DFT results

Crystal & Space group & Theory & Remark & Bulk modulus [GPa] & measured \\
\hline
hexagonal Sc$_{3}$Mg$_{3}$IrGe$_{2}$ & P$\bar{6}$2m, No. 189 & r²SCAN & - & 87 & - \\
monoclinic Ca$_{2}$VF$_{8}$ & C2/m, No. 12 & r2SCAN+U & - & 75 & - \\
tetragonal Ba$_{2}$Li$_{2}$STeF$_{2}$ & P4mm, No. 99 & PET-MAD-S 1.6 (machine-learned potential) & - & 42 & - \\
tetragonal Ag$_{2}$Cu$_{2}$O$_{3}$ & I4$_{1}$/amd, No. 141 & r²SCAN & - & 126 & - \\
Ni19Ge12 & C2 & r²SCAN & - & 172 & - \\
triclinic Mn$_{8}$FeCoGa$_{2}$ & P$\bar{1}$, No. 2 & GGA-PBEsol & doubtful & 190 & - \\
stannite CuZn$_{2}$InS$_{4}$ & I$\bar{4}$2m, No. 121 & r²SCAN & - & 76 & - \\
orthorhombic Y$_{3}$ZrN$_{4}$ & Cmmm, No. 65 & r²SCAN & - & 193 & - \\
orthorhombic V$_{6}$WRh & Cmmm, No. 65 & r²SCAN & - & 227 & - \\
tetragonal Ta$_{2}$MnFe$_{5}$B$_{2}$ & P4/mbm, No. 127 & r²SCAN & - & 200 & - \\
hexagonal YCo$_{3}$Cu$_{2}$ & P6/mmm, No. 191 & r²SCAN & - & 127 & - \\
rhombohedral Pb$_{2}$ZrTiO$_{6}$ & R3, No. 146 & r²SCAN & - & 92 & PbZr0.5Ti0.5O3 (alloy): bulk modulus = 76 GPa (ceramic, sample possibly porous) \\
rhombohedral Y$_{2}$Fe$_{2}$C & R$\bar{3}$m, No. 166 & r²SCAN & - & 95 & - \\
cubic MgTiRhGa & F$\bar{4}$3m, No. 216 & r²SCAN & - & 142 & - \\
monoclinic LaCuTeS & P2$_{1}$/c, No. 14 & r²SCAN & - & 65 & - \\
LaNiCuIn5 & Imm2 & r²SCAN & - & 76 & - \\
SrCaAuAs & F-43m & r2SCAN+rVV10 & - & 53 & - \\
orthorhombic CrO$_{3}$ & Ama2, No. 40 & r2SCAN+rVV10 & - & 23 & - \\
tetragonal KRbNaHoF$_{6}$ & P4$_{2}$/mmc, No. 131 & SevenNet-l3i5 (machine-learned potential) & - & 33 & - \\
Ag2Se & P212121 & PET-OMAD-S (machine-learned potential) & - & 75 & - \\
tetragonal CaPd$_{8}$Al$_{4}$ & I4/mmm, No. 139 & r²SCAN & - & 143 & - \\
hexagonal RbHf$_{2}$TaN$_{4}$ & P6$_{3}$mc, No. 186 & r²SCAN & - & 170 & - \\
trigonal Sc$_{3}$Hf$_{2}$WOs$_{6}$ & P$\bar{3}$m1, No. 164 & r²SCAN & - & 228 & - \\
tetragonal Pd$_{2}$CuIn & P4/mmm, No. 123 & MACE-MPA-0 (machine-learned potential) & - & 129 & - \\